Computed values

Crystal	Symmetry	Theory	Unit-cell volume [Å³]	Number of formula units Z
TaW	No. 67	GGA-PBE	136.7	4